LaPdIn2 in Cmcm, no. 63 by r2SCAN meta-GGA → λ 0.74, percentage of the electron-phonon coupling constant λ from the three lowest branches 38 %, SC transition temperature (Tc) 2.9 K, superconducting Tc from anisotropic theory 3.1 K, T_c^McMillan 3.1 K, T_c^AD 3.2 K
Hg4As3P5 in P1, no. 1 by r2SCAN+rVV10 → formation energy 0.04 eV per atom
BaTmPuO6 in P-31c, no. 163 by r2SCAN meta-GGA (remark: 4f levels left out) → theoretical VBM–CBM gap 2.03 eV
CuAl7 in P4/mmm, no. 123, substitutional cobalt on the copper site (Co_{Cu}), 1 of 4 replaced by SOGGA11 (remark: doubtful: it includes the strain energy of another functional's geometry) → substitution energy E_sub -0.64 eV
Ba3Au2 in R-3m by r2SCAN+rVV10 → Fermi-level DOS including spin-orbit effects 0.36 per eV per atom
V3Al in P21/m, no. 11 by r2SCAN meta-GGA → density of states at the Fermi level 0.80 per eV per atom
La2CuAu3Ga4 in P-4m2, no. 115 by r2SCAN meta-GGA → color coordinate L* 79, CIELAB red-green coordinate a* -1, CIELAB b* 8, C* (CIELAB color) 8
CaIn6Sn2 in P-3m1, no. 164 by r2SCAN meta-GGA → EFG V_zz (Ca) -1.13 ×10²¹ V/m², calcium electric field gradient (EFG) asymmetry parameter 0.00, size of the Ca NMR quadrupolar coupling C_Q 1.12 MHz, position of the highest-frequency peak in the calcium NQR spectrum 0.239 MHz, EFG V_zz (Sn) -4.49 ×10²¹ V/m², tin electric field gradient (EFG) asymmetry parameter 0.00